First-principles data

compound  symmetry  method  remark  result
D03-ordered triiron aluminide  -  MACE-MPA-0 (machine-learned potential)  -  unit cell volume (16 atoms) 193.0 Å³
CaPb2Br6  R-3m, no. 166  optB88-vdW  -  cell volume (hexagonal axes, 27 atoms) 939.2 Å³
AgInF6  R-3, no. 148  r²SCAN+rVV10  -  volume of the conventional unit cell (hexagonal axes) 320.9 Å³; number of formula units Z 3
CsInReO4Br3  P1, no. 1  hybrid DFT (HSE06)  -  cell volume V (10 atoms) 331.4 Å³; volume per atom 33.14 Å³
Sc3As2Bi  P-3m1, no. 164  MACE-MPA-0 (machine-learned potential)  -  unit cell volume (6 atoms) 135.7 Å³
Na6O(PO4)Br  F-43m, no. 216  DFT (r2SCAN)  -  unit cell volume 824.7 Å³; number of atoms in the cell 52
Ag4I3Cl  Pm-3m  PET-MAD-S 1.6+D3(BJ) (machine-learned potential)  -  unit cell volume 213.6 Å³; number of formula units Z 1; volume per atom 26.70 Å³
BaSr2FeO5  Immm, no. 71  DFT-PBEsol  doubtful  unit-cell volume (18 atoms) 254.1 Å³
In8Te3Se3S2  Pm, no. 6  PBE+D3(BJ)  -  unit-cell volume 493.3 Å³; number of formula units Z 1
FeTi2(PO4)3  R-3c, no. 167  DFT (r2SCAN)  -  unit-cell volume (hexagonal axes, Z = 6) 1318 Å³
Na4H4TeS3  Cm, no. 8  BLYP+D3  -  volume of the conventional unit cell (24 atoms) 451.8 Å³
SrAgNiZn  R3m, no. 160  BEEF-vdW  -  cell volume (hexagonal axes) 277.1 Å³; number of atoms in the cell 12